Calculations on orthorhombic CuPtIrZr in #47 with DFT (r2SCAN) yield a quadrupole coupling size (Cu) of 12.9 MHz and a highest NQR line (Cu) of 6.53 MHz.